Calculated properties

La2Re2O7 [Fd-3m, no. 227]
functional: DFT-r2SCAN
V/N: 13.5 A^3/atom

InAuPdBi [F-43m, no. 216]
functional: PET-OMat-S (machine-learned potential)
V/N: 22.0 A^3/atom